Compound & Space group & Case & Method & Result \\
\hline
copper neptunium sulfide (CuNpS2) & P21/c & - & r2SCAN with independent particles and HSE06's gap & variation of the optical absorption onset with polarisation 0.28 eV; IPA optical dielectric constant 9.39; maximum theoretical power conversion efficiency (PCE) of a solar absorber layer 30 nm thick 14.2 %; optical absorption coefficient α at 589 nm 20.38 per μm \\
tantalum vanadium oxide (Ta2V4O9) & Pbcn & - & r2SCAN+U with independent particles and r2SCAN+U's gap & variation of the optical absorption onset with polarisation 0.03 eV; IPA optical dielectric constant 6.18; optical absorption coefficient α at 589 nm 13.10 per μm; maximum theoretical power conversion efficiency (PCE) of a solar absorber layer 50 nm thick 19.3 % \\
Si3F10 & Pm & gap: HSE06, wavelength: 589, thickness: 500 & r2SCAN with independent particles and HSE06's gap & variation of the optical absorption onset with polarisation 4.53 eV; optical absorption coefficient α at 589 nm 0.00 per μm; maximum theoretical power conversion efficiency (PCE) of a solar absorber layer 500 nm thick 3.2 %; IPA optical dielectric constant 1.76; Abbe value 9.6 \\